Simulation summary

LDA gives AsCuZn (space group P6₃mc, #186) a volume of the conventional unit cell (6 atoms) of 101.4 Å³ and a volume per atom of 16.89 Å³.
PET-OMAD-S+D3(BJ) (machine-learned potential) gives LiS₂Sc (space group R3̄m, #166) a volume of the conventional unit cell (hexagonal axes, Z = 3) of 196.9 Å³.
r2SCAN+rVV10 gives O₃Rb₅Sn (space group C2/m, #12) a unit-cell volume of 1108 Å³ and a number of atoms in the cell of 36.
r²SCAN predicts that B₂Pt₃ (space group R32, #155) has a cell volume V (hexagonal axes) of 190.5 Å³, a number of atoms in the cell of 15 and a volume per atom of 12.70 Å³.
MACE-MPA-0 (machine-learned potential) predicts that Cu₃Mo₂Pt₆W (space group Cmmm, #65) has a cell volume of 356.7 Å³, a number of atoms in the cell of 24 and a volume per atom of 14.86 Å³.
r2SCAN+rVV10 predicts that In₁₁N₁₂Y (space group Cm, #8) has a cell volume V (48 atoms) of 751.7 Å³.
r²SCAN predicts that SSeSnSr (space group Pmm2, #25) has a cell volume V (4 atoms) of 114.1 Å³.
PET-MAD-S 1.6 (machine-learned potential) predicts that Fr9Bi2Sb (space group Immm) (remark: doubtful: it relaxed to a cell whose proportions differ from the given one's by over 8%) has a cell volume of 1428 Å³ and a number of formula units Z of 2.